DFT results

r2SCAN + SOC predicts that monoclinic IrAsP (P21, No. 4) has a magnitude of the valence-band spin splitting of 7 meV, a spin-orbit-induced spin splitting in the conduction band of 0.00 meV and a spin-splitting coefficient α_CB of 0.08 eV Å.
r2SCAN + SOC predicts that tetragonal PaLiN2 (I41/amd, No. 141) has a magnitude of the valence-band spin splitting of 0.00 meV, a valence-band linear Rashba/Dresselhaus spin-splitting coefficient of 0.00 eV Å, a spin-orbit-induced spin splitting in the conduction band of 0.00 meV and a spin-splitting coefficient α_CB of 0.00 eV Å.
r2SCAN + SOC gives monoclinic Pb2Zn3P2O14Te2 (P21/c, No. 14) a magnitude of the valence-band spin splitting of 0.00 meV, a valence-band linear Rashba/Dresselhaus spin-splitting coefficient of 0.00 eV Å, a spin-orbit-induced spin splitting in the conduction band of 0.00 meV and a spin-splitting coefficient α_CB of 0.00 eV Å.
r2SCAN + SOC gives orthorhombic Pb4SeBr6 (Imm2, No. 44) a magnitude of the valence-band spin splitting of 31 meV, a spin-orbit-induced spin splitting in the conduction band of 27 meV and a spin-splitting coefficient α_CB of 0.40 eV Å.
r2SCAN + SOC predicts that C18H20N2NiO4 (P-1) has a magnitude of the valence-band spin splitting of 0.00 meV, a valence-band linear Rashba/Dresselhaus spin-splitting coefficient of 0.00 eV Å, a spin-orbit-induced spin splitting in the conduction band of 0.00 meV and a spin-splitting coefficient α_CB of 0.00 eV Å.
r2SCAN + SOC predicts that monoclinic AgBaI3 (C2/m, No. 12) has a magnitude of the valence-band spin splitting of 0.00 meV, a valence-band linear Rashba/Dresselhaus spin-splitting coefficient of 0.00 eV Å, a spin-orbit-induced spin splitting in the conduction band of 0.00 meV and a spin-splitting coefficient α_CB of 0.00 eV Å.
r2SCAN + SOC gives tetragonal SnCuSeF (P4/nmm, No. 129) a magnitude of the valence-band spin splitting of 0.00 meV, a valence-band linear Rashba/Dresselhaus spin-splitting coefficient of 0.00 eV Å, a spin-orbit-induced spin splitting in the conduction band of 0.00 meV and a spin-splitting coefficient α_CB of 0.00 eV Å.
r2SCAN + SOC predicts that monoclinic SrCl2·2H2O (C2/c, No. 15) has a magnitude of the valence-band spin splitting of 0.00 meV, a valence-band linear Rashba/Dresselhaus spin-splitting coefficient of 0.00 eV Å, a spin-orbit-induced spin splitting in the conduction band of 0.00 meV and a spin-splitting coefficient α_CB of 0.00 eV Å.
r2SCAN + SOC gives triclinic Mo2K2O7 (P-1, No. 2) a magnitude of the valence-band spin splitting of 0.00 meV, a valence-band linear Rashba/Dresselhaus spin-splitting coefficient of 0.00 eV Å, a spin-orbit-induced spin splitting in the conduction band of 0.00 meV and a spin-splitting coefficient α_CB of 0.00 eV Å.
r2SCAN + SOC predicts that tetragonal AuCs4ICl2 (I4/mmm, No. 139) has a magnitude of the valence-band spin splitting of 0.00 meV, a valence-band linear Rashba/Dresselhaus spin-splitting coefficient of 0.00 eV Å, a spin-orbit-induced spin splitting in the conduction band of 0.00 meV and a spin-splitting coefficient α_CB of 0.00 eV Å.
r2SCAN + SOC predicts that monoclinic GaZnAgTe3 (Cm, No. 8) has a magnitude of the valence-band spin splitting of 9 meV, a valence-band linear Rashba/Dresselhaus spin-splitting coefficient of 0.30 eV Å, a spin-orbit-induced spin splitting in the conduction band of 1 meV and a spin-splitting coefficient α_CB of 0.36 eV Å.
r2SCAN + SOC predicts that orthorhombic RaSbO2Br (Cmcm, No. 63) has a magnitude of the valence-band spin splitting of 0.00 meV, a valence-band linear Rashba/Dresselhaus spin-splitting coefficient of 0.00 eV Å, a spin-orbit-induced spin splitting in the conduction band of 0.00 meV and a spin-splitting coefficient α_CB of 0.00 eV Å.